Simulation summary

Calculations on C8H24La2O20P4 [P-1] with r2SCAN+rVV10 yield a unit cell volume of 559.7 Å³ and a number of formula units Z of 1.